{"compound": "Rb4Pa3UO12", "space_group": "Im-3m", "method": "r2SCAN", "total spin moment [μB/formula unit]": 1.0}
{"compound": "Al3Mn6MgAs3", "space_group": "P-6m2", "method": "PBE", "remark": "another spin order may be lower", "total magnetic moment per formula unit [μB]": 12.49}
{"compound": "MnSnGeO6", "space_group": "P312", "method": "r2SCAN+U", "magnetic moment [μB per formula unit]": 0.00}
{"compound": "AlRhTh", "space_group": "Pnma", "method": "r2SCAN", "total magnetic moment per formula unit [μB]": 0.00}
{"compound": "YRuO3", "space_group": "Pnma", "method": "TM", "remark": "other calculations of this phase find no net moment", "total magnetic moment [μB per formula unit]": 1.00}
{"compound": "ZrP2", "space_group": "Pnma", "method": "r2SCAN", "magnetic moment per formula unit [μB]": 0.00}
{"compound": "MoFeLiO4Cl", "space_group": "P21/m", "method": "HSE06", "magnetic moment [μB per formula unit]": 0.00}
{"compound": "Fe5USi3", "space_group": "P4/mmm", "method": "rev-vdW-DF2", "remark": "doubtful; another spin order may be lower", "net magnetic moment [μB/formula unit]": 2.65}
{"compound": "Na2O2", "space_group": "P-62m", "method": "r2SCANh", "total magnetic moment [μB per formula unit]": 0.00}
{"compound": "Pd3Hf", "space_group": "Pm-3m", "method": "r2SCAN", "magnetic moment [μB/formula unit]": 0.00}
{"compound": "HgP", "space_group": "R-3m", "method": "r2SCANh", "net moment [μB/formula unit]": 0.00}
{"compound": "HfIr", "space_group": "Cmcm", "method": "r2SCAN", "magnetic moment per formula unit [μB]": 0.00}
{"compound": "Pt3VO8", "space_group": "P-3m1", "method": "r2SCAN", "remark": "the magnetic order is undecided", "total spin moment [μB/formula unit]": 1.00}
{"compound": "Fe2MnSi", "space_group": "P4/mmm", "method": "TM", "magnetic moment [μB/formula unit]": 5.53}
{"compound": "Ca2IrH6", "space_group": "Fm-3m", "method": "HSE06", "total spin moment [μB/formula unit]": 0.33}
{"compound": "NiCo4Fe3", "space_group": "Amm2", "method": "PW91", "remark": "another spin order may be lower", "total spin moment [μB/formula unit]": 14.20}
{"compound": "Co2B", "space_group": "C2/m", "method": "PBEsol", "remark": "another spin order may be lower", "magnetic moment [μB per formula unit]": 1.75}
{"compound": "CuMn3P4O16", "space_group": "Pm", "method": "r2SCAN", "magnetic moment [μB per formula unit]": 0.00}
{"compound": "Li2PtO3", "space_group": "C2/m", "method": "r2SCANh", "magnetic moment [μB/formula unit]": 0.00}
{"compound": "W3K2O10", "space_group": "I4/mmm", "method": "r2SCAN", "total magnetic moment [μB per formula unit]": 0.00}
{"compound": "TiThO4", "space_group": "P21/c", "method": "r2SCAN", "magnetic moment [μB/formula unit]": 0.00}
{"compound": "TiMgNa2S4", "space_group": "I-4", "method": "r2SCAN", "total magnetic moment [μB per formula unit]": 0.00}
{"compound": "Ni2CrMg5O8", "space_group": "P4/mmm", "method": "PBEsol", "remark": "another spin order may be lower", "total magnetic moment [μB per formula unit]": 6.50}
{"compound": "ZnCrO5As", "space_group": "C2/c", "method": "r2SCAN+U", "net moment [μB/formula unit]": 0.00}